{"compound": "FeSn3", "space_group": "I41/acd, No. 142", "system": "119Sn Mössbauer spectrum", "method": "DFT (r2SCAN)", "mean isomer shift δ with respect to CaSnO3 or SnO2 [mm/s]": 2.25}
{"compound": "tin thiohypodiphosphate (Sn2P2S6)", "space_group": "Pc, No. 7", "system": "119Sn Mössbauer spectrum", "method": "DFT (r2SCAN)", "mean isomer shift δ with respect to CaSnO3 or SnO2 [mm/s]": 3.77}